{"compound": "magnesium tantalum nitride (Mg3TaN3)", "space_group": "Cmcm", "method": "PBEsol", "volume of the unit cell (Z = 4) [Å³]": 363.9}
{"compound": "MgNiVO(PO4)2", "space_group": "Pnma", "method": "r²SCAN+U", "unit cell volume (Z = 4) [Å³]": 633.4, "volume per atom [Å³]": 11.31}